With r2SCAN+rVV10, we obtain for YSe3 (C2) an electron density of states mass of 0.83 m_e, an effective density of conduction states at 300 K of 1.9e+19 per cm³, a distance to the next conduction band of 1.46 eV, a hole mass of 2.2 m_e, a hole density of states mass of 6.0 m_e and an effective density of valence states at 300 K of 3.7e+20 per cm³.
Calculations on RbCr3O8 (C2/m) with r2SCAN+U yield an electron density of states mass of 5.5 m_e, an effective density of conduction states at 300 K of 3.2e+20 per cm³, a distance to the next conduction band of its spin of 0.05 eV, a hole mass of 13 m_e, a hole density of states mass of 11 m_e and an effective density of valence states at 300 K of 9.3e+20 per cm³.
Calculations on Zn8Se7S (F-43m) with r2SCAN yield an electron density of states mass of 0.14 m_e, an effective density of conduction states at 300 K of 1.3e+18 per cm³, a distance to the next conduction band of 1.05 eV, a hole mass of 0.67 m_e, a hole density of states mass of 2.0 m_e and an effective density of valence states at 300 K of 7e+19 per cm³.
Calculations on Rb5AsS4F2 (Amm2) with r2SCAN+rVV10 yield an electron density of states mass of 1.1 m_e, an effective density of conduction states at 300 K of 2.9e+19 per cm³, a distance to the next conduction band of 1.56 eV, a hole mass of 7.3 m_e, a hole density of states mass of 8.3 m_e and an effective density of valence states at 300 K of 6e+20 per cm³.
Calculations on CsAcSeS (R3m) with r2SCAN+rVV10 yield an electron density of states mass of 1.4 m_e, an effective density of conduction states at 300 K of 4.1e+19 per cm³, a distance to the next conduction band of 1.78 eV, a hole mass of 2.6 m_e, a hole density of states mass of 6.2 m_e and an effective density of valence states at 300 K of 3.9e+20 per cm³.
With r2SCAN+rVV10, we obtain for C12H10CuN6O3 (P-1) an electron density of states mass of 19 m_e, an effective density of conduction states at 300 K of 2.1e+21 per cm³, a distance to the next conduction band of its spin of 0.02 eV, a hole mass of 21 m_e, a hole density of states mass of 14 m_e and an effective density of valence states at 300 K of 1.3e+21 per cm³.
With r2SCAN+U, we obtain for CaCrGe2O6 (P21/c) an electron density of states mass of 0.47 m_e, an effective density of conduction states at 300 K of 8.2e+18 per cm³, a distance to the next conduction band of its spin of 1.13 eV, a hole mass of 15 m_e, a hole density of states mass of 13 m_e and an effective density of valence states at 300 K of 1.2e+21 per cm³.
With r2SCAN+U, we obtain for Li2Fe2NpO6 (C2/m) an electron density of states mass of 9.4 m_e, an effective density of conduction states at 300 K of 7.2e+20 per cm³, a distance to the next conduction band of its spin of 0.00 eV, a hole mass of 12 m_e, a hole density of states mass of 12 m_e and an effective density of valence states at 300 K of 1e+21 per cm³.